At the HSE level, ZrSn2 (space group Cmcm) shows a magnetic moment of 0.00 μB per formula unit.
At the r²SCAN level, cubic ThTl3 (space group Pm-3m) shows a net magnetic moment of 0.00 μB/formula unit.
At the vdW-DF3-opt2 level, triclinic LiBrO3·H2O (space group P1) shows a magnetic moment of 0.00 μB/formula unit.
At the r²SCAN level, hexagonal La3NiAlS7 (space group P6_3) shows a magnetic moment per formula unit of 0.00 μB.